First-principles data

compound & space group & theory & computed bandgap energy [eV] \\
\hline
BaCaAu & Pbca & r2SCAN & 0.00 \\
orthorhombic Lu$_2$InF$_7$ & Cmmm & HSE06 & 5.12 \\